Calculated properties

Ta-Pt compound TaPt2 (Immm) / DFT-r2SCAN / unit cell volume (Z = 2): 94.74 Å³
TiBiFe2O6 (titanium bismuth iron oxide) (R3) / DFT-PBEsol / unit cell volume (hexagonal axes): 340.0 Å³ / number of atoms in the cell: 30 / volume per atom: 11.33 Å³
O3-NaScO2 (R-3m) / DFT-r2SCAN / unit cell volume (hexagonal axes, 12 atoms): 139.7 Å³
Fe-Co-Ni compound Fe14CoNi (Cmmm) / EAM (force field) / unit cell volume (Z = 2): 373.6 Å³